Computed values

## Fm-3m Co2MnSi(211)/I4/mmm TiGa3(101)
r2SCAN+rVV10 results
W_sep: 3.76 J/m2
shortest distance across the interface: 2.26 Å
contact potential across the interface: -0.13 eV

## (0 1 0) double perovskite La2MgIrO6 surface, top layer a half layer of O, then a half layer of O, La, O, MgIr, O, La and 2 O
r2SCAN meta-GGA results
tensile surface stress τ averaged over in-plane directions: 0.4 N/m

## Mg4Au3Sn [R-3m]
r2SCAN meta-GGA results
color coordinate L*: 95
CIELAB a*: -1
b* (CIELAB color): 3
C* (CIELAB color): 4

## Mg3BN3 [P4/mmm]
r2SCAN meta-GGA results
crystallographic density D_x: 2.798 g/cm3
mean NN distance: 1.751 Å
cell parameter a: 3.085 Å
unit-cell edge length c: 7.842 Å
shortest interatomic distance involving Mg: 2.017 Å
experimental value: Mg3BN3 (tetragonal, high-pressure phase): density = 2.8 g/cm³ (calculated from lattice parameters)

## BaSc2(P2O7)2 [P-1]
HSE06 hybrid DFT results
calculated band gap E_g: 7.14 eV

## C3H6F3O3SSe2 [P-1]
r2SCAN+rVV10 shifted to the HSE06 gap results
long-wavelength refractive index: 1.92
ε_inf: 3.70
refractive index at 589 nm: 2.39
long-wavelength birefringence: 0.391
589 nm birefringence: 1.300
photon energy hν at the 1 per micron onset of direct absorption: 1.93 eV

## La2Pt3Zn6 [P-62m]
r2SCAN meta-GGA results
interband part of Im ε(ω) at a photon energy of 3 eV: 9.8
interband part of Im ε(ω) at a photon energy of 5 eV: 5.4

## AcBi3S6 [P21/m], Bi on S's site, site 2e at 0.1 0.25 0.93
DD-RSH-CAM results
remark: further charges may be stable
charge-state transition level (3+/0) referenced to the VBM: 0.70 eV
charge-state transition level (3+/0) under the CBM: 1.39 eV
acceptor ionization energy (0/1-): 0.82 eV
charge-state transition level (0/1-) under the CBM: 1.27 eV

## Pd12AuB4 [Im-3]
r2SCAN meta-GGA results
occupation n_4d per Pd atom: 9.2
DOS-weighted average of E − E_F over occupied Pd 4d states: -2.94 eV
occupation n_5d per Au atom: 9.7
DOS-weighted average of E − E_F over occupied Au 5d states: -3.90 eV
occupation n_2p per B atom: 2.3
DOS-weighted average of E − E_F over occupied B 2p states: -4.67 eV

## AlN [Fm-3m], +2.4% biaxial strain in the (001) plane, other dimensions held
HSE06+BSE results
refractive index at 589 nm including excitonic effects: 2.407
experimental value: unstrained AlN (P63mc): refractive index = 2.15 (infrared)

## Na2CuBr4 [Cmmm]
r2SCAN meta-GGA results
N(E) within ~0.2 eV of E_F: 0.194 states/eV per atom
spin polarisation near the Fermi level: -99.15 %
largest local magnetic moment (spin contribution): 0.519 μ_B

## Hf2TaC3 [C2/m]
r2SCAN meta-GGA results
net spin moment: 0.00 Bohr magnetons per atom

## NaZnAs [P4/nmm]
r2SCAN meta-GGA results
mean atomic volume: 20.2 Å³ per atom

## B4 ZnO, Rh_Zn center
r2SCAN with HSE06 band edges results
zero-phonon transition energy for electron capture by the q = +2 defect: 1.41 eV
relaxation energy E_rel (electron capture, initial charge +2): 0.72 eV
avg. phonon energy (e⁻ capture at q = +2): 67 meV
classical electron capture barrier for charge state +2: 0.16 eV
peak emission energy E_em for electron capture at charge +2 (if radiative): 0.69 eV
spectral width of the emission at T = 300 K (e⁻ capture, initial q = +2): 0.56 eV

## Ca5Bi3O12 [P-62m]
r2SCAN meta-GGA results
occupation n_6s per Bi atom: 1.1
DOS-weighted average of E − E_F over occupied Bi 6s states: -10.59 eV
occupation n_6p per Bi atom: 1.2
DOS-weighted average of E − E_F over occupied Bi 6p states: -5.84 eV
occupation n_2p per O atom: 5.1
DOS-weighted average of E − E_F over occupied O 2p states: -3.91 eV

## NaBaZr2F11 [I41/a]
r2SCAN meta-GGA results
occupation n_5p per Ba atom: 5.9
DOS-weighted average of E − E_VBM over occupied Ba 5p states: -8.16 eV
occupation n_4d per Zr atom: 1.4
DOS-weighted average of E − E_VBM over occupied Zr 4d states: -2.85 eV
occupation n_2p per F atom: 5.6
DOS-weighted average of E − E_VBM over occupied F 2p states: -1.51 eV

## MnSi on Si(110), with segregated Se
r2SCAN with HSE06 band edges results
remark: this method failed its lab check
E_c − E_F at the interface: 0.25 eV
E_F − E_v at the interface: 0.87 eV

## MgO [Fm-3m], N migration by the interstitial mechanism, rock-salt, charge +1, unpaired electrons: 2
HSE06 hybrid DFT results
migration barrier in all three dimensions: 2.65 eV

## Pnma Co2Si(100) on R-3m YOF(01-12)
r2SCAN+rVV10 results
shortest distance across the interface: 1.87 Å
potential step due to the interface dipole: 0.546 eV

## SbO(AsO4) [C2/c], valence-band holes
HSE06 + spin-orbit coupling results
(PF/τ)_max (300 K): 12 ×10¹⁰ W/(m K² s)
(PF/τ)_max (600 K): 15 ×10¹⁰ W/(m K² s)
(PF/τ)_max (900 K): 16 ×10¹⁰ W/(m K² s)

## CaNiRuB2 [I-4m2]
r2SCAN meta-GGA results
real dielectric function ε_1(633 nm): 0.75
absorptive part ε_2 of the complex permittivity for 633 nm light: 15

## BiCo2BP2O10 [P2_1/m], at T = 300 K
r2SCAN+U results
median mean free path Λ of thermal energy carriers: 39 nm
κ-weighted median phonon speed: 3.0 km s⁻¹
median lifetime of heat-carrying phonons: 13 ps

## InRhO3 [Pnma]
GW (G0W0@r2SCAN) results
Z_VBM: 0.72
quasiparticle residue at the bottom of the conduction band: 0.79

## Rb4CaZn3F12 [Im-3m]
r2SCAN meta-GGA results
average QTAIM atomic volume of Rb: 22.6 Å³
average QTAIM atomic volume of Ca: 10.9 Å³
average QTAIM atomic volume of Zn: 8.6 Å³
average QTAIM atomic volume of F: 13.9 Å³